Crystal & Symmetry & Functional & Distance between the nearest palladium and aluminum atoms [Å] & Distance between the nearest scandium and palladium atoms [Å] & Distance between the nearest scandium and aluminum atoms [Å] \\
\hline
Al4Pd2Sc3 & C2/m & r²SCAN & 2.52 & 2.85 & 2.86 \\